Calculated properties

Calculations on Ti5Cr (Cmmm, No. 65) (under +3% shear between [001] and [010]) with WC yield a density of states N(E) averaged over approximately EF ± 0.2 eV of 1.282 states/eV per atom. With HSE, we obtain for a carbon-for-gallium substitution complexed with a gallium vacancy defect (C_Ga–Vac_Ga) in wurtzite GaN (remark: another spin is within 0.1 eV) a total spin moment for q = +2 of 2 μ_B and a total spin moment for q = +1 of 1 μ_B. Calculations on holes in Ca3Lu4O9 (R3) with r2SCAN+SOC (remark: The holes are so heavy that they may hop rather than move in bands, which the calculation assumes) yield a thermoelectric power (TEP) at 900 K with doping of 1e+18 per cubic centimetre of 822 μV K⁻¹, a thermoelectric power (TEP) at 900 K with doping of 1e+19 per cubic centimetre of 623 μV K⁻¹, a thermoelectric power (TEP) at 900 K with doping of 1e+20 per cubic centimetre of 425 μV K⁻¹ and a thermoelectric power (TEP) at 900 K with doping of 1e+21 per cubic centimetre of 228 μV K⁻¹. Calculations on CH2ClI (Pna2_1, No. 33) (2 GPa) with r2SCAN+D3(BJ) yield a directionally averaged hole effective mass (harmonic mean) of 1.675 m0. Calculations on Cs2MnF6 (Fm-3m, No. 225) with r2SCAN+U yield a stiffness matrix element C11 of 28.1 GPa, a stiffness matrix element C12 of 14.2 GPa and a stiffness matrix element C44 of 7.4 GPa. Calculations on NiPt3Si4 (P2_1/m, No. 11) (temperature: 600 K) with r²SCAN yield a median mean free path of heat-carrying phonons of 14 nm, a median vg of heat-carrying phonons of 2.2 km s⁻¹ and a thermal-conductivity-weighted median phonon lifetime of 5.3 ps. Calculations on Rb2IrO2F4 (C2/m) with r²SCAN yield an electron effective mass along a of 21 m0. Calculations on a single Cr ↔ Se site swap in monoclinic Cr3Se4 (C2/m, No. 12) (charge: 0) with r²SCAN (remark: ends as another defect, in which an exchanged atom lies far from the site that it was given) yield a site-exchange energy for two neighboring atoms of 5.42 eV. With r2SCAN+rVV10 shifted to the HSE06 gap, we obtain for Cs2HfBi2 (Ibam, No. 72) a n(0) of 2.81, an optical permittivity ε_opt of 7.90, a 589 nm refractive index of 2.90, a long-wavelength birefringence of 0.871, a refractive-index anisotropy at 589 nm of 0.734 and a direct absorption edge (α = 1 μm⁻¹) of 0.93 eV. Calculations on Sc3CoAl3SiGe (P-6, No. 174) with r²SCAN yield a density of states N(E) averaged over approximately EF ± 0.4 eV of 0.327 states/eV per atom, a maximum zone-centre phonon frequency ω_max of the modelled cell of 389.0 cm^-1 and an alloy formation enthalpy from the P-62m parent compounds Sc3CoAl3Ge2 and Sc3CoAl3Si2 of 0.014 meV/atom. Calculations on a silicon-for-gallium substitution complexed with an indium vacancy defect (Si_Ga–Vac_In) in CuAu-type In0.5Ga0.5As (ordered alloy) with r²SCAN (remark: Si_Ga–v_In can rearrange into a lower defect; v_In can rearrange into a lower defect) yield a binding energy for Si_Ga⁺ + Vac_In⁻ -> (Si_Ga–Vac_In)⁰ (energy released on pairing) of 0.41 eV. With r2SCAN with HSE06 band edges, we obtain for an oxygen vacancy defect (Vac_O) in ordered Mg0.5Cd0.5O (R-3m, No. 166) (remark: further charges may be stable) a PL band width W(300 K) for hole capture by the +1 state of 0.50 eV. With r2SCAN+rVV10, we obtain for GeSeS3 (C2/c, No. 15) a density of 3.25 g/cm3, an E_compound − E_competing phases of 44 meV/atom and a cohesive energy per atom of 3.39 eV atom⁻¹. With r²SCAN, we obtain for KAsOF4 (P2_1/c, No. 14) a minimum arsenic–fluorine bond distance d_min of 1.75 Å, a minimum arsenic–oxygen bond distance d_min of 1.79 Å and a minimum potassium–fluorine bond distance d_min of 2.71 Å. Calculations on the AgNbO3–CaSnO3 heterointerface on KTaO3(001) with a dielectric-dependent hybrid+SOC yield a ΔEv (AgNbO3 relative to CaSnO3) of 1.50 eV, a theoretical band gap of AgNbO3 of 2.24 eV and a theoretical band gap of CaSnO3 of 4.83 eV. Calculations on Sr2SmCu2TaO8 (P4/mmm, No. 123) with r²SCAN yield an electron band mass of 1.00 m0. With SevenNet-l3i5 (machine-learned potential), we obtain for ordered In0.8Al0.2P0.8As0.2 (Imm2, No. 44) a heat of formation of -0.29 eV atom⁻¹. With r2SCAN+U, we obtain for MnRhTiO6 (P-31c, No. 163) an atomic volume of 9.8 A^3/atom. Calculations on CdPbAsP (P-4, No. 81) (2/2 superlattice) with r²SCAN yield an atomic volume of 28.5 A^3/atom. Calculations on RbAu2As (Cmcm, No. 63) with r2SCAN+rVV10 (remark: has imaginary modes) yield a minimum phonon frequency (negative if imaginary) of -20 cm^-1, a phonon cutoff frequency of 274 cm^-1 and a highest zone-centre LO frequency of 274 cm^-1. With r2SCAN+rVV10, we obtain for a SiO2(10-10) (P3_221)/PdF4(100) (Fdd2) junction a minimum distance across the interface d_min of 1.44 Å. With PET-MAD-S 1.6 (machine-learned potential), we obtain for ordered K2Na0.25Li0.75As (Imm2, No. 44) (remark: without LO-TO splitting) an ω_max(Γ) of 280 cm^-1. Calculations on La2PtCu3 (Pmm2, No. 25) with r²SCAN yield a volume-normalised absorption cross-section of a small spherical particle in water over 400–700 nm of 20 μm²/μm³ and a volume-normalised absorption cross-section of a small spherical particle in water over 700–1350 nm of 5.6 μm²/μm³. Calculations on Cr7C3 (Pnma, No. 62) with r²SCAN yield a per-atom electron population of the occupied Cr(3d) states of 5.1, a band center ε_3d − EF of occupied Cr states of -2.58 eV, a per-atom electron population of the occupied C(2p) states of 3.3 and a band center ε_2p − EF of occupied C states of -5.21 eV. With r2SCAN+rVV10, we obtain for Ni2Zr3S6 (R3, No. 146) a magnetic moment per atom of 0.00 μB/atom. Calculations on largely disordered YZr/amorphous Al2O3, with 2 O/nm² at the interface with r²SCAN (remark: a learned potential made the glass; this method failed its lab check) yield a Φm,eff of 3.347 eV. With r²SCAN, we obtain for Ba20Ta8O39 (C2, No. 5) a bulk modulus K of 96 GPa. With HSE, we obtain for YZn2Ga2 (I4/mmm) (at 3 GPa) a frequency of the lowest Γ-point optical mode (negative values denote imaginary frequencies) of 89.88 cm^-1. With r2SCAN+rVV10, we obtain for the In(101)/Y2SiO5(001) interface an equilibrium interfacial distance d0 of 2.35 Å. Calculations on Sr3MnFeO7 (Cmmm, No. 65) with SevenNet-l3i5 (machine-learned potential) yield a VRH shear modulus G of 54.33 GPa, a Young's modulus (Voigt–Reuss–Hill average) of 140.7 GPa, a maximum zone-centre phonon frequency ω_max of the modelled cell of 551.1 cm^-1, a total-energy difference E − E(ordered I4mm) of -11.69 meV/atom, a Poisson's ratio (Hill) of 0.295 and a longitudinal wave velocity of the polycrystalline aggregate of 6.007 km s⁻¹. Calculations on amorphous Ge46Te54 oxide with r2SCAN+rVV10 (remark: a learned potential made the glass) yield a specific heat capacity in the harmonic approximation at 500 K of 0.491 J/(g K) and a specific heat capacity in the harmonic approximation at 600 K of 0.509 J/(g K). With PET-OMat-S (machine-learned potential), we obtain for CoNiCu5 (Cm, No. 8) (remark: without LO-TO splitting) an ω_max(Γ) of 264 cm^-1.